{"compound": "WSe3", "space_group": "P6/mmm, hexagonal", "method": "DFT (r2SCAN)", "unit cell volume [Å³]": 386.0, "number of atoms in the cell": 12}